First-principles data

PuSnBr5 (plutonium tin bromide) (P21/m, no. 11) was studied in r2SCAN+rVV10, where its unit-cell volume equals 448.3 Å³, its number of atoms in the cell equals 14 and its volume per atom equals 32.02 Å³.
Within r2SCAN+rVV10, Sc2(CN2)3 (scandium carbodiimide) (R-3c, no. 167) is found to have a volume of the conventional unit cell (hexagonal axes) of 878.5 Å³, a number of formula units Z of 6 and a volume per atom of 13.31 Å³.
Within LDA, SnSe2 (Fdd2) is found to have a conventional cell volume of 687.5 Å³, a number of atoms in the cell of 24 and a volume per atom of 28.64 Å³.
CsGaTe2 (cesium gallium telluride) (C2/c, no. 15) was studied in LDA, where its cell volume (16 atoms) equals 574.2 Å³ and its volume per atom equals 35.89 Å³.
InAlSn4O2 (P-6m2) was studied in SevenNet-0 (machine-learned potential), where its unit-cell volume equals 192.2 Å³ and its number of formula units Z equals 1.
MoN (molybdenum mononitride) (P63/mmc, no. 194) was studied in LDA, where its conventional cell volume (8 atoms) equals 77.21 Å³.
Within LDA, Mg2HgS2Se (P3m1, no. 156) is found to have a unit cell volume of 143.2 Å³ and a number of formula units Z of 1.
Fe3CoB2 (iron cobalt boride) (Fmm2, no. 42) was studied in r2SCAN+rVV10, where its conventional cell volume (Z = 4) equals 214.3 Å³.
Within r²SCAN, Th3BaON4 (R3m, no. 160) is found to have a cell volume V (hexagonal axes) of 485.5 Å³, a number of atoms in the cell of 27 and a volume per atom of 17.98 Å³.
AgTiNbO5 (silver titanium niobium oxide) (Cm, no. 8) was studied in r2SCAN+rVV10, where its unit-cell volume (Z = 6) equals 600.5 Å³.
Sn2Zn2SbP3 (C2, no. 5) was studied in r2SCAN+rVV10, where its cell volume (16 atoms) equals 388.8 Å³ and its volume per atom equals 24.30 Å³.
Within MS0, VTaMoRu intermetallic (P4mm, no. 99) is found to have a volume of the unit cell of 59.71 Å³ and a number of atoms in the cell of 4.
Within r2SCAN+U, Rb2CaCrF6 (I41md) is found to have a cell volume V (Z = 8) of 1316 Å³.
Within PET-OMat-S (machine-learned potential), Ru4GePb (P-6, no. 174) is found to have a conventional cell volume (18 atoms) of 293.9 Å³.
Fr2MnI6 (Fm-3m) was studied in r2SCAN+U+rVV10, where its cell volume (36 atoms) equals 1484 Å³.
ZrPt4Au4 intermetallic (I4/mmm, no. 139) was studied in PBEsol, where its volume of the conventional unit cell equals 293.2 Å³ and its number of formula units Z equals 2.
RbSr3Cu12O16 (rubidium strontium copper oxide) (C2/m, no. 12) was studied in HSE06, where its conventional cell volume (64 atoms) equals 908.2 Å³ and its volume per atom equals 14.19 Å³.
NiCa2O3Br (P4/nmm, no. 129) was studied in rVV10, where its unit-cell volume (14 atoms) equals 212.7 Å³.
Na3As (trisodium arsenide) (P63/mmc, no. 194) was studied in PET-OMat-S (machine-learned potential), where its unit-cell volume (8 atoms) equals 204.0 Å³.
Within PBEsol, YCoMn intermetallic (Pmma, no. 51) is found to have a unit cell volume of 101.0 Å³, a number of formula units Z of 2 and a volume per atom of 16.83 Å³.
Within PBEsol, CaBe3 intermetallic (P63/mmc, no. 194) is found to have a volume of the unit cell of 124.1 Å³ and a number of formula units Z of 2.
Within r²SCAN, Pb2GeSn (P3m1, no. 156) is found to have a volume of the conventional unit cell of 140.6 Å³, a number of formula units Z of 1 and a volume per atom of 35.14 Å³.
Within r2SCAN-L, ordered Rb0.8K0.2H (R-3m, no. 166) is found to have a volume of the unit cell (hexagonal axes) of 761.1 Å³ and a number of atoms in the cell of 30.
Cu6Ga2BiSb (copper gallium bismuth antimonide) (P-6m2, no. 187) was studied in LDA, where its volume of the unit cell equals 158.6 Å³ and its number of formula units Z equals 1.
Within PBE, ordered AlAs0.25P0.75 (P-43m, no. 215) is found to have a unit-cell volume of 172.0 Å³, a number of atoms in the cell of 8 and a volume per atom of 21.49 Å³.
Si13C14P (R3, no. 146) was studied in r²SCAN, where its cell volume V (hexagonal axes, 84 atoms) equals 860.2 Å³.
Within PBEsol, Pd4AgAu2 (C2/c) is found to have a unit cell volume (Z = 4) of 433.5 Å³ and a volume per atom of 15.48 Å³.
Within r²SCAN, La2Ir4ZnP3 (P-4m2) is found to have a conventional cell volume of 171.7 Å³ and a number of formula units Z of 1.
Within GFN1-xTB (tight binding), Ti4MoC5 (R-3m) is found to have a unit cell volume (hexagonal axes, Z = 3) of 297.9 Å³ and a volume per atom of 9.930 Å³.
PbCdCl4 (P2/m) was studied in rev-vdW-DF2, where its cell volume V equals 166.3 Å³, its number of formula units Z equals 1 and its volume per atom equals 27.71 Å³.
zircon-type yttrium vanadate was studied in revTPSS, where its unit cell volume (24 atoms) equals 322.8 Å³.
zinc-blende tin monocarbide (F-43m, no. 216) was studied in PBEsol, where its cell volume (Z = 4) equals 127.1 Å³ and its volume per atom equals 15.89 Å³.